compound, symmetry, system, functional, result, experiment
RuHfBr6, "P-31m, no. 162", -, HSE06+BSE, first bright exciton energy EX 2.424 eV, -
PtSrTeO6, "P312, no. 149", -3% biaxial strain parallel to (0001), HSE06+BSE, first bright exciton energy EX 3.918 eV, -
CsZnCoH6, P312, -, HSE06+BSE, first bright exciton energy EX 2.767 eV, -
C5FeO5, "C2/c, no. 15", pressure: 1 GPa, HSE06+BSE, first bright exciton energy EX 2.510 eV, -
IrNaAgKH6, "F-43m, no. 216", -, G0W0+BSE, first bright exciton energy EX 4.377 eV; RI at 589 nm (incl. excitons) 2.179, -
C10H10Cl2N2Pd, "C2/m, no. 12", -, HSE06+BSE, first bright exciton energy EX 3.315 eV, -
Na2PtC6N6, P-31m, +1% biaxial strain in the (0001) plane, HSE06+BSE, first bright exciton energy EX 5.418 eV; RI at 589 nm (incl. excitons) 1.696, "unstrained Na2PtC6N6 (phase not stated): refractive index 1.549 (single crystal, least principal value)"
SrNiSeO6, P312, -, HSE06+BSE, first bright exciton energy EX 2.228 eV, -